PBEsol+DMFT predicts that Ti2CoZn (P4/mmm) has a linear specific heat coefficient γ of 11.352 mJ/(mol K²).
PBEsol+DMFT predicts that Ir2Co2NiAl5 (110) (P2/m) (5.3 Å thick layer) has a linear specific heat coefficient γ of 20.26 mJ/(mol K²).